DFT results

Within r²SCAN+rVV10 with HSE06 band edges, the Sr3V2O8(01-12) [R-3m]/Cu2SnS3(010) [Cc] interface is found to have a valence offset (film less substrate) of -3.52 eV and a conduction offset (film less substrate) of 1.11 eV.

Ba2NiMnClF7 (space group P21/m) was studied in r²SCAN+U, where its gap slope with pressure equals -13.6 meV/GPa, its calculated gap slope with log volume equals 0.83 eV, its calculated least direct gap slope with log volume equals 0.82 eV, its log moment slope with log volume equals 0.03 and its hydrostatic bulk modulus equals 60.9 GPa.

Within r2SCAN, LaIrSi (space group P4/nmm) is found to have a field gradient Vzz (La) of -7.84 ×10²¹ V/m², a field gradient's asymmetry (La) of 0.00, a quadrupole coupling size (La) of 39.1 MHz, a highest NQR line (La) of 8.37 MHz, a field gradient Vzz (Si) of -0.198 ×10²¹ V/m² and a field gradient's asymmetry (Si) of 0.00.

Within r2SCAN, amorphous SiO2/largely crystalline HfO2 with an oxide layer of 75% La and 25% Sn (remark: a learned potential made the glass) is found to have a threshold shift of -0.511 V, an added thickness of 2.880 Å and an energy per cation from its crystalline oxide of -0.274 eV.

Within HSE06, Cd2AsN3 (space group Cmc21) is found to have a volume of 14.1 Å³ per atom.

Within r2SCAN, Ti4GaC3 (space group P63/mmc) is found to have a mean Bader basin volume (Ti) of 8.7 Å³, a mean Bader basin volume (Ga) of 22.1 Å³ and a mean Bader basin volume (C) of 12.8 Å³.

Within r2SCAN, CaCuO2 (space group Cmmm) is found to have a net magnetic moment of 0.00 μB per atom.

BaCaMgP2 (space group Cmc21) (at 600 kelvin) was studied in r²SCAN+rVV10, where its median free path (heat carriers) equals 15 nm, its median speed (heat carriers) equals 2.5 km/s and its median lifetime (heat carriers) equals 6.1 ps.

Within r²SCAN+rVV10, Ti2GaC(0001) [P63/mmc] deposited on SrO(100) [Fm-3m] is found to have a shortest distance across of 1.90 Å and an interface dipole of 3.51 eV.

Within PET-MAD-S 1.6 (machine-learned potential), Ag2SnSSe2 (space group Cmc21) is found to have a bulk modulus of 40 GPa.

MnFeGaO4 (space group Imma) (transition: Curie) was studied in r²SCAN fit to orders, where its mean-field Curie temperature by the fit to orders equals 733 K, its Curie-Weiss temperature by the fit to orders equals -1063 K and its magnon bandwidth by the fit to orders equals 83 meV.

Within r2SCAN, Pd6AuSn2 (space group C2/m) is found to have a formation energy of -0.39 eV per atom.

Within r2SCAN, SrCoSn3 (space group I4mm) is found to have a wavelength (dip in reflectance) of 470 nm and a reflectance (dip in reflectance) of 47 %.

Within r2SCAN, BaAg2CuF6 (space group P21/c) is found to have an elastic constant (C46) of 6.8 GPa.

YbMg2Bi2 (space group P-3m1) was studied in r²SCAN+rVV10, where its states at the Fermi level equals 0.089 per eV per atom.

Within r²SCAN+rVV10, Cs2OsBr6 (space group Fm-3m) is found to have a calculated least direct gap of 0.43 eV.

Within r²SCAN+rVV10, Ba6GaBr5 (space group C2/m) is found to have an electrons per atom (filled shells, Ba 5p) of 5.9, a band centre from the Fermi level (filled shells, Ba 5p) of -14.90 eV, an electrons per atom (filled shells, Ga 4s) of 1.6, a band centre from the Fermi level (filled shells, Ga 4s) of -5.13 eV, an electrons per atom (filled shells, Ga 4p) of 3.9 and a band centre from the Fermi level (filled shells, Ga 4p) of -0.66 eV.

BaMgIn (space group C2/m) was studied in r2SCAN, where its interband ε2 (0.5 eV) equals 37, its interband ε2 (0.75 eV) equals 25, its interband ε2 (1 eV) equals 20, its interband ε2 (1.25 eV) equals 21, its interband ε2 (1.5 eV) equals 21 and its interband ε2 (2 eV) equals 19.

Tl2MnSnSe4 (space group I-42m) was studied in r2SCAN, where its hole mass (harmonic mean over directions) equals 0.690 m_e and its highest zone-centre vibration of the computed cell equals 248.9 cm⁻¹.

MgPtSc2O6 (space group R-3) was studied in r2SCAN, where its electron mass (in the ab plane) equals 8.1 m_e and its electron mass (along c) equals 1.5 m_e.

Within r²SCAN+rVV10, C4H6N2O3 (space group P212121) is found to have a mean Bader charge (C) of 0.58 e, a mean Bader charge (H) of 0.19 e, a mean Bader charge (O) of -1.03 e and a mean Bader charge (N) of -0.18 e.

Within r2SCAN, Ti3Al2O (space group P4132) is found to have a mean Bader basin volume (Ti) of 11.7 Å³, a mean Bader basin volume (Al) of 18.0 Å³ and a mean Bader basin volume (O) of 10.3 Å³.

Holes in KLi2BO3 (space group Pnma) was studied in r²SCAN + SOC (remark: The holes are so heavy that they may hop rather than move in bands, which the calculation assumes), where its Seebeck coefficient at 300 K (doping 1e+18 per cm³) equals 791 μV/K, its Seebeck coefficient at 300 K (doping 1e+19 per cm³) equals 592 μV/K, its Seebeck coefficient at 300 K (doping 1e+20 per cm³) equals 394 μV/K and its Seebeck coefficient at 300 K (doping 1e+21 per cm³) equals 194 μV/K.

KGaCr2O8 (space group C2/m) was studied in r2SCAN, where its bulk over shear modulus equals 1.57, its longitudinal sound speed equals 4.45 km/s, its transverse sound speed equals 2.61 km/s, its mean sound speed equals 2.89 km/s, its Debye temperature equals 351 K and its minimum lattice thermal conductivity equals 0.89 W/(m K).

Within r²SCAN+rVV10 with HSE06 band edges, Sb replacing W in WO(P2O7) (space group C2/m) is found to have a zero phonon line (hole capture at charge -1) of 2.40 eV, a relaxation energy (hole capture at charge -1) of 1.17 eV, a mean phonon energy (hole capture at charge -1) of 71 meV, a lower bound on the Huang Rhys factor (hole capture at charge -1) of 16.5, a classical barrier to nonradiative capture (hole capture at charge -1) of 0.33 eV and an emission peak if radiative (hole capture at charge -1) of 1.23 eV.

K2Co3V2O8(OH)2 (space group C2/m) was studied in r²SCAN+U, where its vibrational free energy (50 K) equals 91 meV/atom, its vibrational free energy (100 K) equals 90 meV/atom, its vibrational free energy (200 K) equals 80 meV/atom, its vibrational free energy (298 K) equals 64 meV/atom, its vibrational free energy (600 K) equals -20 meV/atom and its vibrational free energy (1000 K) equals -184 meV/atom.

Within r²SCAN+rVV10, LaInCl4 (space group Pnma) is found to have a calculated least direct gap of 2.54 eV.

Within r2SCAN, KBeAs (space group Pnma) is found to have a hole mass (along b) of 0.15 m_e, a hole mass (along a) of 18 m_e and a hole mass (along c) of 34 m_e.

Within r2SCAN, hexagonal Fe7C3 is found to have a net magnetic moment of 1.49 μB per atom.

Within r²SCAN + SOC, valence-band holes in hexagonal CrSi2 (remark: The undoped crystal's own electrons and holes change the coefficient by 10 μV/K or more up to 10¹⁹ per cm³ at 600 K and up to 10²⁰ at 900 K, and the second set's often at heavier doping and lower temperature too. Those values hang on the gap, and on giving electrons and holes the same relaxation time. HSE06 gives these bands a gap of 1.37 eV) is found to have a Seebeck coefficient at 900 K (doping 1e+18 per cm³) of 94 μV/K, a Seebeck coefficient at 900 K (doping 1e+19 per cm³) of 181 μV/K, a Seebeck coefficient at 900 K (doping 1e+20 per cm³) of 358 μV/K and a Seebeck coefficient at 900 K (doping 1e+21 per cm³) of 203 μV/K.

Within HSE06 + SOC, CB electrons in zinc-blende InN is found to have a highest power factor over relaxation time (300 K) of 0.83 ×10¹⁰ W/(m K² s), a highest power factor over relaxation time (600 K) of 2.4 ×10¹⁰ W/(m K² s) and a highest power factor over relaxation time (900 K) of 4.5 ×10¹⁰ W/(m K² s).

W3Co2C (space group P4132) was studied in r2SCAN, where its formation energy equals 0.09 eV per atom.